DFT (r2SCAN) run on AsNiS [P2₁/c] finished: EFG Vzz (Ni) = 2.05 ×10²¹ V/m², asymmetry parameter of the electric field gradient at Ni = 0.45, absolute value of the nuclear quadrupole coupling constant of nickel = 8.02 MHz, maximum nickel nuclear quadrupole resonance (NQR) frequency = 4.15 MHz, EFG Vzz (As) = 19.7 ×10²¹ V/m², asymmetry parameter of the electric field gradient at As = 0.38
DFT (r2SCAN) run on BaNbO2N [P4/mmm] finished: EFG Vzz (N) = -3.20 ×10²¹ V/m², asymmetry parameter of the electric field gradient at N = 0.00, absolute value of the nuclear quadrupole coupling constant of nitrogen = 1.58 MHz, maximum nitrogen nuclear quadrupole resonance (NQR) frequency = 1.19 MHz
r2SCAN+rVV10 run on Cl₅HgPbTl [C2/c] finished: EFG Vzz (Tl) = 12.6 ×10²¹ V/m², EFG Vzz (Pb) = -16.1 ×10²¹ V/m², asymmetry parameter of the electric field gradient at Pb = 0.05
r2SCAN+rVV10 run on RhOF [Pmmn] finished: EFG Vzz (F) = -13.5 ×10²¹ V/m², asymmetry parameter of the electric field gradient at F = 0.49
DFT (r2SCAN) run on K2YF5 [Pnma] finished: EFG Vzz (K) = 1.34 ×10²¹ V/m², asymmetry parameter of the electric field gradient at K = 0.93, absolute value of the nuclear quadrupole coupling constant of potassium = 1.96 MHz, maximum potassium nuclear quadrupole resonance (NQR) frequency = 1.11 MHz, EFG Vzz (Y) = -5.60 ×10²¹ V/m², asymmetry parameter of the electric field gradient at Y = 0.34
r2SCAN+rVV10 run on I₆K₃Y [R3̄] finished: EFG Vzz (Y) = 0.065 ×10²¹ V/m², asymmetry parameter of the electric field gradient at Y = 0.00, EFG Vzz (I) = 14.7 ×10²¹ V/m², asymmetry parameter of the electric field gradient at I = 0.08, absolute value of the nuclear quadrupole coupling constant of iodine = 244 MHz, maximum iodine nuclear quadrupole resonance (NQR) frequency = 73.2 MHz
DFT (r2SCAN) run on Mo4InGaC2 [P-6m2] finished: EFG Vzz (In) = -20.4 ×10²¹ V/m², asymmetry parameter of the electric field gradient at In = 0.00, absolute value of the nuclear quadrupole coupling constant of indium = 381 MHz, maximum indium nuclear quadrupole resonance (NQR) frequency = 63.5 MHz, EFG Vzz (Ga) = -11.6 ×10²¹ V/m², asymmetry parameter of the electric field gradient at Ga = 0.00
r2SCAN+U+rVV10 run on Cu2BCl6 [Ibam] finished: EFG Vzz (Cu) = 10.6 ×10²¹ V/m², asymmetry parameter of the electric field gradient at Cu = 0.25, absolute value of the nuclear quadrupole coupling constant of copper = 56.1 MHz, maximum copper nuclear quadrupole resonance (NQR) frequency = 28.4 MHz, EFG Vzz (B) = 0.03 ×10²¹ V/m²
DFT (r2SCAN) run on Ir₂K₃MgO₉ [P6₃/mmc] finished: EFG Vzz (Mg) = 0.59 ×10²¹ V/m², asymmetry parameter of the electric field gradient at Mg = 0.26, absolute value of the nuclear quadrupole coupling constant of magnesium = 2.83 MHz, maximum magnesium nuclear quadrupole resonance (NQR) frequency = 0.837 MHz
DFT (r2SCAN) run on MgNb2Ir2 [P4/mbm] finished: EFG Vzz (Mg) = 0.71 ×10²¹ V/m², asymmetry parameter of the electric field gradient at Mg = 0.00, absolute value of the nuclear quadrupole coupling constant of magnesium = 3.39 MHz, maximum magnesium nuclear quadrupole resonance (NQR) frequency = 1.02 MHz, EFG Vzz (Nb) = 10.1 ×10²¹ V/m², asymmetry parameter of the electric field gradient at Nb = 0.39
DFT (r2SCAN) run on Nb₁₄PdPt [Cmmm] finished: EFG Vzz (Pd) = 8.55 ×10²¹ V/m², asymmetry parameter of the electric field gradient at Pd = 0.56, absolute value of the nuclear quadrupole coupling constant of palladium = 136 MHz, maximum palladium nuclear quadrupole resonance (NQR) frequency = 38.8 MHz
DFT (r2SCAN) run on Co4SnSe8 [F-43m] finished: EFG Vzz (Co) = -1.02 ×10²¹ V/m², asymmetry parameter of the electric field gradient at Co = 0.00, absolute value of the nuclear quadrupole coupling constant of cobalt = 10.4 MHz, maximum cobalt nuclear quadrupole resonance (NQR) frequency = 2.23 MHz, EFG Vzz (Sn) = 0.00 ×10²¹ V/m²